Calculated properties

ordered Hf0.4Zr0.6N in C2/m, (100) facet, thickness t = 9.3 Å by PBEsol -> E_vac − EF 3.99 eV
C, nanosheet, bilayer, parallel stacking, C above a hollow site by LDA (remark: doubtful) -> E_vac − EF 4.52 eV
W4Te3S5, sheet by WC (remark: doubtful) -> E_vac − EF 5.03 eV
LiRaPt2Al2 in P-3m1, (01-12) facet by r²SCAN+rVV10 -> E_vac − EF 3.38 eV